Simulation summary

At the GGA-PBE level, VPt3 (space group Pm-3m) shows a conventional cell volume (4 atoms) of 60.17 Å³.

According to HSE06+D3, ErPdSb (space group F-43m) has a conventional cell volume (12 atoms) of 262.6 Å³.

According to r²SCAN, Ba2RhIr3O12 (space group C2) has a conventional cell volume (36 atoms) of 493.6 Å³.

According to r²SCAN, ordered Zr0.5Ti0.5Sb (space group P2_1) has a conventional cell volume of 170.6 Å³ and a number of atoms in the cell of 8.

According to r²SCAN, La2NiCuGe2 (space group P-6m2) has a conventional cell volume (Z = 1) of 130.2 Å³.

At the r2SCAN+rVV10 level, CuS3I (space group P1) shows a conventional cell volume (5 atoms) of 128.2 Å³ and a volume per atom of 25.65 Å³.

According to MS-PBEl, SrHg4Ge3 (space group P4/mmm) has a conventional cell volume (8 atoms) of 194.8 Å³.

At the HSE level, YTiNi4Ga2 (space group P-6m2) shows a conventional cell volume of 116.6 Å³ and a number of formula units Z of 1.

At the AM05 level, Y2Pt3PdGa2 (space group P3m1) shows a conventional cell volume of 145.5 Å³ and a number of atoms in the cell of 8.

According to HISS, PtAu5 (space group Cmmm) has a conventional cell volume of 204.7 Å³ and a number of formula units Z of 2.

According to PET-MAD-S 1.6 (machine-learned potential), Mg2Be4S3Se3 (space group P3m1) has a conventional cell volume of 222.3 Å³ and a number of formula units Z of 1.

At the GGA-PBEsol level, Pb3Hg2Se5 (space group C2/m) shows a conventional cell volume of 522.4 Å³ and a number of formula units Z of 2.